Computed values

1. Cr1 Mn2 O6 Ta1 (No. 146): r2SCAN+U net moment 0.00 μB per atom
2. Cu2 O3 Si1 (No. 36): HSE06 net moment 0.00 μB per atom